{"compound": "K3Sr2NpO6", "space_group": "C2/m, no. 12", "method": "r²SCAN", "magnetic moment [μB/atom]": 0.17}
{"compound": "Li4HfVO6", "space_group": "C2, no. 5", "method": "r2SCAN+U", "magnetic moment [μB/atom]": 0.00}
{"compound": "K2IrTa3O12", "space_group": "R-3m, no. 166", "method": "r²SCAN", "magnetic moment [μB/atom]": 0.11}
{"compound": "MnFeHfSi2", "space_group": "I-4m2, no. 119", "system": "(100) face, 5.5 Å thick film", "method": "r²SCAN", "magnetic moment [μB/atom]": 1.03}